compound & space group & case & theory & remark & result \\
\hline
SrCa$_2$N$_2$ & #164 & mobile electrons & HSE06 + SOC & - & maximum power factor per unit relaxation time (PF/τ) at room temperature 14 ×10¹⁰ W/(m K² s); maximum power factor per unit relaxation time (PF/τ) at 600 K 39 ×10¹⁰ W/(m K² s); maximum power factor per unit relaxation time (PF/τ) at 900 K 62 ×10¹⁰ W/(m K² s) \\
half-Heusler YNiSb & - & p-type conduction & HSE06 + SOC & - & maximum power factor per unit relaxation time (PF/τ) at room temperature 4.9 ×10¹⁰ W/(m K² s); maximum power factor per unit relaxation time (PF/τ) at 600 K 17 ×10¹⁰ W/(m K² s); maximum power factor per unit relaxation time (PF/τ) at 900 K 34 ×10¹⁰ W/(m K² s) \\
CuAu-ordered InAlAs$_2$ & - & p-type conduction & r²SCAN + SOC & - & maximum power factor divided by relaxation time at room temperature with a Seebeck coefficient magnitude of at least 100 μV/K 6.7 ×10¹⁰ W/(m K² s); maximum power factor divided by relaxation time at 600 K with a Seebeck coefficient magnitude of at least 100 μV/K 28 ×10¹⁰ W/(m K² s) \\
Ag$_3$PO$_4$ & #218 & p-type conduction & HSE06 + SOC & - & maximum power factor per unit relaxation time (PF/τ) at room temperature 17 ×10¹⁰ W/(m K² s); maximum power factor per unit relaxation time (PF/τ) at 600 K 38 ×10¹⁰ W/(m K² s); maximum power factor per unit relaxation time (PF/τ) at 900 K 46 ×10¹⁰ W/(m K² s) \\
KI & Fm-3m & holes & HSE06 + SOC & - & maximum power factor per unit relaxation time (PF/τ) at room temperature 8.7 ×10¹⁰ W/(m K² s); maximum power factor per unit relaxation time (PF/τ) at 600 K 22 ×10¹⁰ W/(m K² s); maximum power factor per unit relaxation time (PF/τ) at 900 K 34 ×10¹⁰ W/(m K² s) \\
RbZnBe$_3$F$_9$ & #188 & mobile electrons & HSE06 + SOC & - & maximum power factor per unit relaxation time (PF/τ) at room temperature 3.2 ×10¹⁰ W/(m K² s); maximum power factor per unit relaxation time (PF/τ) at 900 K 18 ×10¹⁰ W/(m K² s) \\
Sr2CaO3 & Fddd & holes & r²SCAN + SOC & - & maximum power factor per unit relaxation time (PF/τ) at room temperature 37 ×10¹⁰ W/(m K² s); maximum power factor per unit relaxation time (PF/τ) at 600 K 69 ×10¹⁰ W/(m K² s); maximum power factor per unit relaxation time (PF/τ) at 900 K 76 ×10¹⁰ W/(m K² s) \\
LuBi3O6 & R-3 & electrons & HSE06 + SOC & - & maximum power factor per unit relaxation time (PF/τ) at room temperature 9.2 ×10¹⁰ W/(m K² s); maximum power factor per unit relaxation time (PF/τ) at 600 K 15 ×10¹⁰ W/(m K² s); maximum power factor per unit relaxation time (PF/τ) at 900 K 18 ×10¹⁰ W/(m K² s) \\
PbSO4 & Pnma & holes & HSE06 + SOC & - & maximum power factor per unit relaxation time (PF/τ) at room temperature 14 ×10¹⁰ W/(m K² s); maximum power factor per unit relaxation time (PF/τ) at 600 K 34 ×10¹⁰ W/(m K² s); maximum power factor per unit relaxation time (PF/τ) at 900 K 44 ×10¹⁰ W/(m K² s) \\
CaGa$_2$P$_2$ & #194 & mobile electrons & HSE06 + SOC & - & maximum power factor per unit relaxation time (PF/τ) at room temperature 25 ×10¹⁰ W/(m K² s); maximum power factor per unit relaxation time (PF/τ) at 600 K 62 ×10¹⁰ W/(m K² s); maximum power factor per unit relaxation time (PF/τ) at 900 K 100 ×10¹⁰ W/(m K² s) \\
tetragonal BaTiO$_3$ & #99 & mobile electrons & r²SCAN + SOC & - & maximum power factor per unit relaxation time (PF/τ) at room temperature 10 ×10¹⁰ W/(m K² s); maximum power factor per unit relaxation time (PF/τ) at 600 K 24 ×10¹⁰ W/(m K² s); maximum power factor per unit relaxation time (PF/τ) at 900 K 37 ×10¹⁰ W/(m K² s) \\
Ruddlesden-Popper Ba$_4$Zr$_3$S$_{10}$ & #139 & mobile electrons & r²SCAN + SOC & The undoped crystal's own electrons and holes change the coefficient by 10 μV/K or more up to 10¹⁸ per cm³ at 900 K, and the second set's often at heavier doping and lower temperature too. Those values hang on the gap, and on giving electrons and holes the same relaxation time. r2SCAN usually makes a gap too narrow. HSE06 gives these bands a gap of 1.18 eV & maximum power factor per unit relaxation time (PF/τ) at room temperature 6.4 ×10¹⁰ W/(m K² s); maximum power factor per unit relaxation time (PF/τ) at 600 K 13 ×10¹⁰ W/(m K² s); maximum power factor per unit relaxation time (PF/τ) at 900 K 21 ×10¹⁰ W/(m K² s) \\
TeSe$_2$ & #164 & p-type conduction & r²SCAN + SOC & The undoped crystal's own electrons and holes change the coefficient by 10 μV/K or more up to 10¹⁹ per cm³ at 300 K, up to 10²⁰ at 600 K and up to 10²⁰ at 900 K, and the second set's often at heavier doping and lower temperature too. Those values hang on the gap, and on giving electrons and holes the same relaxation time. r2SCAN usually makes a gap too narrow. HSE06 gives these bands a gap of 0.15 eV & maximum power factor per unit relaxation time (PF/τ) at room temperature 32 ×10¹⁰ W/(m K² s); maximum power factor per unit relaxation time (PF/τ) at 600 K 110 ×10¹⁰ W/(m K² s); maximum power factor per unit relaxation time (PF/τ) at 900 K 160 ×10¹⁰ W/(m K² s) \\
Cu$_2$BeSiSe$_4$ & #121 & p-type conduction & HSE06 + SOC & - & maximum power factor per unit relaxation time (PF/τ) at room temperature 8.1 ×10¹⁰ W/(m K² s); maximum power factor per unit relaxation time (PF/τ) at 600 K 31 ×10¹⁰ W/(m K² s); maximum power factor per unit relaxation time (PF/τ) at 900 K 59 ×10¹⁰ W/(m K² s) \\
Ga$_4$SbAs$_3$ & #215 & mobile electrons & r²SCAN + SOC & The undoped crystal's own electrons and holes change the coefficient by 10 μV/K or more up to 10¹⁸ per cm³ at 900 K, and the second set's often at heavier doping and lower temperature too. Those values hang on the gap, and on giving electrons and holes the same relaxation time. r2SCAN usually makes a gap too narrow. HSE06 gives these bands a gap of 0.69 eV & maximum power factor divided by relaxation time at room temperature with a Seebeck coefficient magnitude of at least 100 μV/K 0.71 ×10¹⁰ W/(m K² s); maximum power factor divided by relaxation time at 600 K with a Seebeck coefficient magnitude of at least 100 μV/K 12 ×10¹⁰ W/(m K² s) \\
antifluorite Li$_2$Te & - & mobile electrons & r²SCAN + SOC & - & maximum power factor per unit relaxation time (PF/τ) at room temperature 7.9 ×10¹⁰ W/(m K² s); maximum power factor per unit relaxation time (PF/τ) at 600 K 22 ×10¹⁰ W/(m K² s); maximum power factor per unit relaxation time (PF/τ) at 900 K 40 ×10¹⁰ W/(m K² s) \\
alpha-quartz-type BeF$_2$ & - & p-type conduction & HSE06 + SOC & The holes are so heavy that they may hop rather than move in bands, which the calculation assumes & maximum power factor per unit relaxation time (PF/τ) at room temperature 16 ×10¹⁰ W/(m K² s); maximum power factor per unit relaxation time (PF/τ) at 600 K 16 ×10¹⁰ W/(m K² s); maximum power factor per unit relaxation time (PF/τ) at 900 K 15 ×10¹⁰ W/(m K² s) \\
Rb$_3$TlO$_3$ & #14 & p-type conduction & r²SCAN + SOC & The holes are so heavy that they may hop rather than move in bands, which the calculation assumes & maximum power factor per unit relaxation time (PF/τ) at 600 K 1.8 ×10¹⁰ W/(m K² s); maximum power factor per unit relaxation time (PF/τ) at 900 K 1.8 ×10¹⁰ W/(m K² s) \\
olivine-type Ca$_2$SiS$_4$ & - & p-type conduction & r²SCAN + SOC & - & maximum power factor per unit relaxation time (PF/τ) at room temperature 7.5 ×10¹⁰ W/(m K² s); maximum power factor per unit relaxation time (PF/τ) at 600 K 13 ×10¹⁰ W/(m K² s); maximum power factor per unit relaxation time (PF/τ) at 900 K 17 ×10¹⁰ W/(m K² s) \\
BeSnAsP & #9 & mobile electrons & r²SCAN + SOC & The undoped crystal's own electrons and holes change the coefficient by 10 μV/K or more up to 10¹⁸ per cm³ at 900 K, and the second set's often at heavier doping and lower temperature too. Those values hang on the gap, and on giving electrons and holes the same relaxation time. r2SCAN usually makes a gap too narrow. HSE06 gives these bands a gap of 1.34 eV & maximum power factor per unit relaxation time (PF/τ) at room temperature 8.1 ×10¹⁰ W/(m K² s); maximum power factor per unit relaxation time (PF/τ) at 600 K 36 ×10¹⁰ W/(m K² s); maximum power factor per unit relaxation time (PF/τ) at 900 K 77 ×10¹⁰ W/(m K² s) \\
Ag2CuSbS4 & I-42m & electrons & HSE06 + SOC & - & maximum power factor per unit relaxation time (PF/τ) at room temperature 4.4 ×10¹⁰ W/(m K² s); maximum power factor per unit relaxation time (PF/τ) at 600 K 14 ×10¹⁰ W/(m K² s); maximum power factor per unit relaxation time (PF/τ) at 900 K 26 ×10¹⁰ W/(m K² s) \\
TlSbP2S6 & P21 & holes & r²SCAN + SOC & - & maximum power factor per unit relaxation time (PF/τ) at room temperature 14 ×10¹⁰ W/(m K² s); maximum power factor per unit relaxation time (PF/τ) at 600 K 20 ×10¹⁰ W/(m K² s); maximum power factor per unit relaxation time (PF/τ) at 900 K 20 ×10¹⁰ W/(m K² s) \\
AgAlGeTe$_4$ & #82 & mobile electrons & HSE06 + SOC & - & maximum power factor divided by relaxation time at 600 K with a Seebeck coefficient magnitude of at least 100 μV/K 6.7 ×10¹⁰ W/(m K² s); maximum power factor divided by relaxation time at 900 K with a Seebeck coefficient magnitude of at least 100 μV/K 13 ×10¹⁰ W/(m K² s) \\
Sr$_2$ZnSbN & #11 & p-type conduction & r²SCAN + SOC & The undoped crystal's own electrons and holes change the coefficient by 10 μV/K or more up to 10¹⁹ per cm³ at 900 K, and the second set's often at heavier doping and lower temperature too. Those values hang on the gap, and on giving electrons and holes the same relaxation time. r2SCAN usually makes a gap too narrow. HSE06 gives these bands a gap of 1.00 eV & maximum power factor per unit relaxation time (PF/τ) at room temperature 5.6 ×10¹⁰ W/(m K² s); maximum power factor per unit relaxation time (PF/τ) at 600 K 18 ×10¹⁰ W/(m K² s); maximum power factor per unit relaxation time (PF/τ) at 900 K 31 ×10¹⁰ W/(m K² s) \\
Cu$_4$HfTe$_4$ & #121 & mobile electrons & r²SCAN + SOC & The undoped crystal's own electrons and holes change the coefficient by 10 μV/K or more up to 10¹⁸ per cm³ at 900 K, and the second set's often at heavier doping and lower temperature too. Those values hang on the gap, and on giving electrons and holes the same relaxation time. r2SCAN usually makes a gap too narrow. HSE06 gives these bands a gap of 1.88 eV & maximum power factor per unit relaxation time (PF/τ) at room temperature 11 ×10¹⁰ W/(m K² s); maximum power factor per unit relaxation time (PF/τ) at 600 K 26 ×10¹⁰ W/(m K² s); maximum power factor per unit relaxation time (PF/τ) at 900 K 40 ×10¹⁰ W/(m K² s) \\
CsAs4F13 & I-4 & holes & HSE06 + SOC & The holes are so heavy that they may hop rather than move in bands, which the calculation assumes & maximum power factor per unit relaxation time (PF/τ) at room temperature 6.7 ×10¹⁰ W/(m K² s); maximum power factor per unit relaxation time (PF/τ) at 600 K 8.7 ×10¹⁰ W/(m K² s); maximum power factor per unit relaxation time (PF/τ) at 900 K 10 ×10¹⁰ W/(m K² s) \\
SrGa$_2$As$_2$ & #10 & mobile electrons & r²SCAN + SOC & The undoped crystal's own electrons and holes change the coefficient by 10 μV/K or more up to 10¹⁸ per cm³ at 900 K, and the second set's often at heavier doping and lower temperature too. Those values hang on the gap, and on giving electrons and holes the same relaxation time. r2SCAN usually makes a gap too narrow. HSE06 gives these bands a gap of 0.83 eV & maximum power factor divided by relaxation time at room temperature with a Seebeck coefficient magnitude of at least 100 μV/K 1.8 ×10¹⁰ W/(m K² s) \\
benitoite-type KCaP$_3$O$_9$ & - & mobile electrons & r²SCAN + SOC & - & maximum power factor per unit relaxation time (PF/τ) at room temperature 3.0 ×10¹⁰ W/(m K² s); maximum power factor per unit relaxation time (PF/τ) at 900 K 16 ×10¹⁰ W/(m K² s) \\
KPO$_2$F$_2$ & #62 & p-type conduction & r²SCAN + SOC & The holes are so heavy that they may hop rather than move in bands, which the calculation assumes & maximum power factor per unit relaxation time (PF/τ) at room temperature 9.2 ×10¹⁰ W/(m K² s); maximum power factor per unit relaxation time (PF/τ) at 600 K 8.8 ×10¹⁰ W/(m K² s); maximum power factor per unit relaxation time (PF/τ) at 900 K 7.1 ×10¹⁰ W/(m K² s) \\
CsNdTe2 & R-3m & holes & HSE06 & - & maximum power factor per unit relaxation time (PF/τ) at room temperature 9.0 ×10¹⁰ W/(m K² s); maximum power factor per unit relaxation time (PF/τ) at 600 K 20 ×10¹⁰ W/(m K² s); maximum power factor per unit relaxation time (PF/τ) at 900 K 31 ×10¹⁰ W/(m K² s) \\
Al$_2$Si$_2$O$_7$ & #15 & mobile electrons & r²SCAN + SOC & - & maximum power factor per unit relaxation time (PF/τ) at room temperature 2.8 ×10¹⁰ W/(m K² s); maximum power factor per unit relaxation time (PF/τ) at 600 K 7.7 ×10¹⁰ W/(m K² s); maximum power factor per unit relaxation time (PF/τ) at 900 K 14 ×10¹⁰ W/(m K² s) \\
CaAg$_2$SiTe$_4$ & #121 & p-type conduction & HSE06 + SOC & - & maximum power factor divided by relaxation time at room temperature with a Seebeck coefficient magnitude of at least 100 μV/K 9.2 ×10¹⁰ W/(m K² s) \\